Simulation summary

* Sr$_3$Hf$_2$O$_7$ [Ccce, No. 68]: r2SCAN B$_0$ 140 GPa